Calculated properties

## Ti3W in No. 225
DFT-r2SCAN results
heat capacity at constant volume (50 K): 33.2 J/(mol K)
heat capacity at constant volume (100 K): 66.8 J/(mol K)
heat capacity at constant volume (200 K): 89.2 J/(mol K)
heat capacity at constant volume (298 K): 94.8 J/(mol K)
heat capacity at constant volume (600 K): 98.4 J/(mol K)
heat capacity at constant volume (1000 K): 99.2 J/(mol K)

## ZnAlGaSe4 in I-4
PET-OMAD-S (machine-learned potential) results
linear CTE α_avg (300 K): 10.43 ppm/°C
thermodynamic Grüneisen parameter γth at 300 K: 0.779
Cp at 300 K: 163.73 J/(mol K)
entropy at 298.15 K: 243.32 J/(mol K)

## SrAu2(SO4)4 in No. 70
DFT-r2SCAN results
heat capacity at constant volume (50 K): 94 J/(mol K)
heat capacity at constant volume (100 K): 179 J/(mol K)
heat capacity at constant volume (200 K): 294 J/(mol K)
heat capacity at constant volume (298 K): 370 J/(mol K)
heat capacity at constant volume (600 K): 490 J/(mol K)
heat capacity at constant volume (1000 K): 538 J/(mol K)

## copper trifluoride (CuF3) in No. 204
DFT-r2SCAN results
heat capacity at constant volume (50 K): 10.8 J/(mol K)
heat capacity at constant volume (100 K): 35.6 J/(mol K)
heat capacity at constant volume (200 K): 67.2 J/(mol K)
heat capacity at constant volume (298 K): 81.6 J/(mol K)
heat capacity at constant volume (600 K): 94.4 J/(mol K)
heat capacity at constant volume (1000 K): 97.6 J/(mol K)

## ZrNbN2 in No. 51
PBEsol+DMFT results
γ: 4.112 mJ/(mol K²)

## melt-quenched amorphous Si–Ti–O (25 at.% Si, 8.3 at.% Ti and 66.7 at.% O)
r²SCAN+rVV10 results
remark: a learned potential made the glass
vibrational entropy at 300 K: 1.84 k_B per atom
zero-point energy: 97.5 meV/atom

## Na3NpO4 in No. 69
DFT-r2SCAN results
heat capacity at constant volume (50 K): 27.2 J/(mol K)
heat capacity at constant volume (100 K): 78.4 J/(mol K)
heat capacity at constant volume (200 K): 143.2 J/(mol K)
heat capacity at constant volume (298 K): 168.8 J/(mol K)
heat capacity at constant volume (600 K): 190.4 J/(mol K)
heat capacity at constant volume (1000 K): 196.0 J/(mol K)

## Mg4Ga3 in No. 147
DFT-r2SCAN results
convex hull distance ΔE_hull: 39 meV/atom
atomisation energy per atom: 2.32 eV per atom
density of states at the Fermi level: 0.28 per eV per atom
bare electronic specific heat coefficient γ: 4.62 mJ/(mol K²)
calculated density: 3.73 g cm⁻³

## UTiSe4 in No. 10
r²SCAN+rVV10 results
convex hull distance ΔE_hull: 85 meV/atom
atomisation energy per atom: 4.95 eV per atom
density of states at the Fermi level: 0.41 per eV per atom
bare electronic specific heat coefficient γ: 5.76 mJ/(mol K²)
calculated density: 6.36 g cm⁻³
formation energy with SOC: -1.338 eV per atom

## Ra3AmTa2O9 in No. 164
DFT-r2SCAN results
convex hull distance ΔE_hull: 0.0 meV/atom
atomisation energy per atom: 6.38 eV per atom
density of states at the Fermi level: 0.16 per eV per atom
bare electronic specific heat coefficient γ: 5.5 mJ/(mol K²)
calculated density: 9.99 g cm⁻³
formation energy with SOC: -3.166 eV per atom

## CaY2Sc in P4/mmm
DFT-r2SCAN results
convex hull distance ΔE_hull: 75 meV/atom
atomisation energy per atom: 3.51 eV per atom
density of states at the Fermi level: 0.46 per eV per atom
bare electronic specific heat coefficient γ: 4.28 mJ/(mol K²)
calculated density: 3.24 g cm⁻³

## MgMn4P2 in No. 65
DFT-r2SCAN results
convex hull distance ΔE_hull: 175 meV/atom
atomisation energy per atom: 3.39 eV per atom
density of states at the Fermi level: 0.28 per eV per atom
bare electronic specific heat coefficient γ: 4.69 mJ/(mol K²)
calculated density: 4.88 g cm⁻³